Computed values

According to HSE, BiF₇Pt in P2₁/c has a calculated least direct gap of 4.22 eV, a calculated band gap with spin-orbit coupling of 3.72 eV and a calculated least direct gap with spin-orbit coupling of 3.81 eV.
According to PBEsol+DMFT at 600 K, paramagnetic, MnN₂Sr in Pbca (double counting: following, bands: pbesol, kelvin: 600) has a paramagnet's gap by DMFT of 0.0 eV, a paramagnet's largest lasting local moment along one axis by DMFT of 2.81 μB and a largest instantaneous local moment along one axis by DMFT of 3.20 μB.
At the r2SCAN+D3 level, elemental potassium in Im-3m shows an isotropic shear modulus of 1.34 GPa, an isotropic Young's modulus of 3.58 GPa, an isotropic Poisson's ratio of 0.336, an elastic constant C11 of 4.2 GPa, an elastic constant C12 of 3.3 GPa and an elastic constant C13 of 3.3 GPa. Measurements on it find a shear modulus of 1.3 GPa (bcc), a Young's modulus of 3.4 GPa, a Poisson's ratio of 0.352, a C11 of 3.7 GPa (300 K) and a C12 of 3.15 GPa (bcc, single crystal, 295 K).
At the PBEsol+DMFT level, Co₅Ta in Cmmm (on the lattice of TaRh5) shows a largest lasting moment of a d shell in the paramagnet of 1.118 μB, a largest instantaneous moment of a d shell of 1.726 μB and a mass enhancement of the quasiparticles of 3.067.
At the r2SCAN + SOC level, electrons in Sr4ZnRe2O12 in R-3m shows a highest power factor over relaxation time (300 K) of 22 ×10¹⁰ W/(m K² s), a highest power factor over relaxation time (600 K) of 27 ×10¹⁰ W/(m K² s) and a highest power factor over relaxation time (900 K) of 26 ×10¹⁰ W/(m K² s).
At the HSE level, a ruthenium-on-zinc substitution in orthorhombic zinc silicon nitride in Pna2₁ (25% Ru) (remark: doubtful) shows a calculated widest gap near the Fermi level of 0.821 eV.
According to DFT-LDA, KRbS₃Sn₂ in R-3m (remark: doubtful: it includes the strain energy of another functional's geometry) has a formation energy of -0.80 eV/atom.
At the r²SCAN level, the (30-2) surface of C₁₆PtTa₈Ti₇ in P-1 shows a work function of 3.91 eV.
According to r2SCAN + SOC, CrLi₂O₄V in C2/m has a magnetic anisotropy constant of 0.16 MJ/m³, a magnetic anisotropy energy of 0.036 meV per magnetic atom and a spin magnetisation of 0.16 T.
At the r²SCAN level, B₃GaP₄ in Amm2 shows a shear modulus (Hill average) of 89.86 GPa, a Young's modulus (Hill average) of 218.2 GPa, an energy of mixing from GaP and BP in the P42/mnm structure of 197.0 meV/atom, a Poisson's ratio (Hill average) of 0.214, a Vickers hardness (empirical estimate) of 13.57 GPa and a longitudinal speed of sound in a polycrystal of 8.715 km/s.
According to r2SCAN+U, CaLaMoNiO₆ in Pc has a volume of 12.1 Å³/atom.
At the r2SCAN + SOC level, Mg3ZrCo8 in P3m1 shows a magnetic anisotropy constant of 1.03 MJ/m³, a magnetic anisotropy energy of 0.13 meV per magnetic atom, a magnetic anisotropy field of 3.0 T, a magnetic hardness parameter of 1.30, a bound on the energy product of 152 kJ/m³ and a spin magnetisation of 0.87 T.